formula	space group	method	result
strontium ruthenium sulfide (SrRuS₃)	Pm3̄m	MS2	unit-cell volume (5 atoms) 105.8 Å³
Ni-Ag-Cu-Sn compound Ni₄AgCuSn₂	R3̄m	PET-OMat-S (machine-learned potential)	cell volume (hexagonal axes) 336.6 Å³; number of atoms in the cell 24; volume per atom 14.02 Å³
NbK₂I₄F₂	I4/mmm	r2SCAN+rVV10	cell volume V (Z = 2) 590.0 Å³; volume per atom 32.78 Å³
Li3Au	Fm-3m	GGA-PBE	unit-cell volume 249.8 Å³; number of atoms in the cell 16; volume per atom 15.61 Å³